{"formula": "Hg3S2F2", "sg": "I213, No. 199", "xc": "r2SCAN+rVV10", "unit cell volume (28 atoms) [Å³]": 529.5}